compound & symmetry & functional & net spin moment [μB per atom] \\
\hline
LaYMg₃ & Imma & DFT-r2SCAN & 0.0 \\
V3Mn6C & I4/mmm & DFT-r2SCAN & 0.0 \\